Simulation summary

SiGe (#45); DFT (PBEsol); cell volume V 308.1 Å³; number of formula units Z 8
Ca$_{2}$Ag$_{8}$BiSb (#115); r2SCAN meta-GGA; volume of the conventional unit cell (12 atoms) 254.8 Å³; volume per atom 21.23 Å³
WGeSi (#12); PET-OMAD-S (machine-learned potential); unit-cell volume 169.6 Å³; number of formula units Z 4
Fe$_{12}$Si$_{5}$ (#155); PET-OMat-S (machine-learned potential); volume of the unit cell (hexagonal axes, 51 atoms) 583.6 Å³